First-principles data

With MACE-MPA-0 (machine-learned potential), we obtain for Pb2LuNbO6 in Fm-3m a volume of the conventional unit cell of 583.8 Å³, a number of formula units Z of 4 and a volume per atom of 14.60 Å³.

With r2SCAN+rVV10, we obtain for Sc2Zr2FeRuCo2 in I4mm a volume of the conventional unit cell (16 atoms) of 250.9 Å³ and a volume per atom of 15.68 Å³.

Calculations on CdCl3Tl in Pm-3m, cubic with r2SCAN+rVV10 yield a volume of the conventional unit cell (Z = 1) of 136.2 Å³.

With DFT (r2SCAN), we obtain for Y2AgAl3 in R-3m a volume of the conventional unit cell (hexagonal axes, Z = 3) of 364.7 Å³ and a volume per atom of 20.26 Å³.

With DFT (PBEsol), we obtain for Ge3Se2Te in P2/m, monoclinic a volume of the conventional unit cell (12 atoms) of 275.3 Å³.

With DFT (r2SCAN), we obtain for Co4MgZr3 in R-3m, rhombohedral a volume of the conventional unit cell (hexagonal axes) of 376.8 Å³, a number of atoms in the cell of 24 and a volume per atom of 15.70 Å³.

Calculations on RhTe2 in Pnma with DFT (PBEsol) yield a volume of the conventional unit cell (12 atoms) of 279.8 Å³ and a volume per atom of 23.32 Å³.

Calculations on GeHg4S6 in Cc, monoclinic with DFT (PBE) yield a volume of the conventional unit cell of 1115 Å³ and a number of atoms in the cell of 44.

With PET-MAD-S 1.6 (machine-learned potential), we obtain for AlSe4W in Cmmm, orthorhombic a volume of the conventional unit cell of 267.6 Å³ and a number of atoms in the cell of 12.

With r2SCAN+rVV10, we obtain for AgB2Cd2NaS6 in P1, triclinic a volume of the conventional unit cell of 237.2 Å³, a number of formula units Z of 1 and a volume per atom of 19.77 Å³.

With DFT (r2SCAN), we obtain for Al9MgMn in P63/mmc, hexagonal a volume of the conventional unit cell of 385.7 Å³, a number of atoms in the cell of 22 and a volume per atom of 17.53 Å³.

With DFT (r2SCAN), we obtain for BaPd2H4 in I4/mmm a volume of the conventional unit cell of 218.8 Å³ and a number of formula units Z of 2.